Calculated properties

tetragonal Zn3Pt4MgY2 [P-4m2]; r²SCAN; ΔE_hull: 73 meV per atom; atomisation energy per atom: 4.58 eV/atom; density of states at the Fermi energy: 0.43 per eV per atom; bare Sommerfeld coefficient: 10.2 mJ/(mol K²); volumetric mass density: 10.67 g/cm^3; SOC-corrected formation energy: -0.852 eV/atom
orthorhombic PtCo3 [Pmmm]; r²SCAN; ΔE_hull: 62 meV per atom; atomisation energy per atom: 5.02 eV/atom; density of states at the Fermi energy: 0.73 per eV per atom; bare Sommerfeld coefficient: 6.84 mJ/(mol K²); volumetric mass density: 12.73 g/cm^3; SOC-corrected formation energy: -0.050 eV/atom
RbCu2NiCl8 [P-3]; r2SCAN+U+rVV10; ΔE_hull: 132 meV per atom; density of states at the Fermi energy: 0.48 per eV per atom; bare Sommerfeld coefficient: 13.6 mJ/(mol K²); volumetric mass density: 3.37 g/cm^3
rhombohedral Fe3CrW2 [R-3m]; r²SCAN; ΔE_hull: 196 meV per atom; atomisation energy per atom: 5.37 eV/atom; density of states at the Fermi energy: 1.30 per eV per atom; bare Sommerfeld coefficient: 18.36 mJ/(mol K²); volumetric mass density: 12.85 g/cm^3; SOC-corrected formation energy: 0.201 eV/atom
cubic CoMnSb [Fm-3m]; r²SCAN; ΔE_hull: 0.0 meV per atom; atomisation energy per atom: 3.69 eV/atom; density of states at the Fermi energy: 0.34 per eV per atom; bare Sommerfeld coefficient: 2.37 mJ/(mol K²); volumetric mass density: 7.87 g/cm^3; SOC-corrected formation energy: -0.188 eV/atom
tetragonal Zn2Ti3 [I4/mmm]; r²SCAN; ΔE_hull: 3 meV per atom; atomisation energy per atom: 3.61 eV/atom; density of states at the Fermi energy: 0.77 per eV per atom; bare Sommerfeld coefficient: 9.00 mJ/(mol K²); volumetric mass density: 5.78 g/cm^3
trigonal Ti4MnS8 [P-3m1]; r2SCAN+rVV10; ΔE_hull: 73 meV per atom; atomisation energy per atom: 5.13 eV/atom; density of states at the Fermi energy: 0.26 per eV per atom; bare Sommerfeld coefficient: 8.1 mJ/(mol K²); volumetric mass density: 3.51 g/cm^3
tetragonal PtRu2Y5 [I4/mcm]; r²SCAN; ΔE_hull: 23 meV per atom; atomisation energy per atom: 5.42 eV/atom; density of states at the Fermi energy: 0.76 per eV per atom; bare Sommerfeld coefficient: 14.32 mJ/(mol K²); volumetric mass density: 7.34 g/cm^3; SOC-corrected formation energy: -0.557 eV/atom
MnP-type RhSb; r²SCAN; ΔE_hull: 0.0 meV per atom; atomisation energy per atom: 4.52 eV/atom; density of states at the Fermi energy: 0.37 per eV per atom; bare Sommerfeld coefficient: 1.74 mJ/(mol K²); volumetric mass density: 10.01 g/cm^3; SOC-corrected formation energy: -0.515 eV/atom [lab value: density 10.27 g/cm³ (X-ray)]
triclinic FeLa3 [P-1]; r²SCAN; ΔE_hull: 185 meV per atom; atomisation energy per atom: 3.93 eV/atom; density of states at the Fermi energy: 0.81 per eV per atom; bare Sommerfeld coefficient: 7.64 mJ/(mol K²); volumetric mass density: 6.35 g/cm^3
SrHfP2 [R3m]; r²SCAN; ΔE_hull: 79 meV per atom; atomisation energy per atom: 5.05 eV/atom; density of states at the Fermi energy: 0.11 per eV per atom; bare Sommerfeld coefficient: 1.00 mJ/(mol K²); volumetric mass density: 5.92 g/cm^3; SOC-corrected formation energy: -1.321 eV/atom
cubic Rh6La2B [Fm-3m]; r²SCAN; ΔE_hull: 34 meV per atom; atomisation energy per atom: 5.81 eV/atom; density of states at the Fermi energy: 0.81 per eV per atom; bare Sommerfeld coefficient: 17.28 mJ/(mol K²); volumetric mass density: 10.33 g/cm^3
orthorhombic Rh2Ni3W [Cmmm]; r²SCAN; ΔE_hull: 82 meV per atom; atomisation energy per atom: 5.54 eV/atom; density of states at the Fermi energy: 0.74 per eV per atom; bare Sommerfeld coefficient: 10.44 mJ/(mol K²); volumetric mass density: 12.57 g/cm^3; SOC-corrected formation energy: -0.066 eV/atom
Sc2MgIn2 [P4/mbm]; r²SCAN; ΔE_hull: 67 meV per atom; atomisation energy per atom: 3.30 eV/atom; density of states at the Fermi energy: 0.65 per eV per atom; bare Sommerfeld coefficient: 7.60 mJ/(mol K²); volumetric mass density: 4.86 g/cm^3
cubic Zn6Nb6N [Fd-3m]; r²SCAN; ΔE_hull: 0.0 meV per atom; atomisation energy per atom: 4.47 eV/atom; density of states at the Fermi energy: 0.37 per eV per atom; bare Sommerfeld coefficient: 11.3 mJ/(mol K²); volumetric mass density: 8.44 g/cm^3
orthorhombic TiZr [Amm2]; r²SCAN; ΔE_hull: 45 meV per atom; atomisation energy per atom: 5.14 eV/atom; density of states at the Fermi energy: 0.82 per eV per atom; bare Sommerfeld coefficient: 3.86 mJ/(mol K²); volumetric mass density: 5.66 g/cm^3
tetragonal AgCu2Sc2 [P4/mbm]; r²SCAN; ΔE_hull: 32 meV per atom; atomisation energy per atom: 3.98 eV/atom; density of states at the Fermi energy: 0.75 per eV per atom; bare Sommerfeld coefficient: 8.80 mJ/(mol K²); volumetric mass density: 6.28 g/cm^3
LaNiNb2N4 [Cmcm]; r²SCAN; ΔE_hull: 65 meV per atom; atomisation energy per atom: 6.20 eV/atom; density of states at the Fermi energy: 0.11 per eV per atom; bare Sommerfeld coefficient: 2.08 mJ/(mol K²); volumetric mass density: 7.77 g/cm^3
cubic AlRuMnV [F-43m]; r²SCAN; ΔE_hull: 86 meV per atom; atomisation energy per atom: 4.90 eV/atom; density of states at the Fermi energy: 0.54 per eV per atom; bare Sommerfeld coefficient: 5.12 mJ/(mol K²); volumetric mass density: 7.50 g/cm^3
monoclinic AuSi [C2/m]; r²SCAN; ΔE_hull: 27 meV per atom; atomisation energy per atom: 4.03 eV/atom; density of states at the Fermi energy: 0.16 per eV per atom; bare Sommerfeld coefficient: 0.76 mJ/(mol K²); volumetric mass density: 9.80 g/cm^3; SOC-corrected formation energy: 0.003 eV/atom
monoclinic HfPu2K3Se6 [C2/m]; r2SCAN+rVV10; ΔE_hull: 7 meV per atom; atomisation energy per atom: 4.48 eV/atom; density of states at the Fermi energy: 0.58 per eV per atom; bare Sommerfeld coefficient: 16.4 mJ/(mol K²); volumetric mass density: 6.11 g/cm^3; SOC-corrected formation energy: -1.702 eV/atom
trigonal Zr3HfC2S2 [P3m1]; r²SCAN; ΔE_hull: 0.0 meV per atom; atomisation energy per atom: 7.11 eV/atom; density of states at the Fermi energy: 0.17 per eV per atom; bare Sommerfeld coefficient: 3.12 mJ/(mol K²); volumetric mass density: 7.31 g/cm^3; SOC-corrected formation energy: -1.537 eV/atom
Ni2VTeSe2 [P21/m]; r2SCAN+rVV10; ΔE_hull: 64 meV per atom; atomisation energy per atom: 4.27 eV/atom; density of states at the Fermi energy: 0.47 per eV per atom; bare Sommerfeld coefficient: 6.66 mJ/(mol K²); volumetric mass density: 6.23 g/cm^3; SOC-corrected formation energy: -0.495 eV/atom
tetragonal Ni15ZrSb4 [P4/mmm]; r²SCAN; ΔE_hull: 49 meV per atom; atomisation energy per atom: 4.44 eV/atom; density of states at the Fermi energy: 0.76 per eV per atom; bare Sommerfeld coefficient: 36.0 mJ/(mol K²); volumetric mass density: 9.59 g/cm^3; SOC-corrected formation energy: -0.151 eV/atom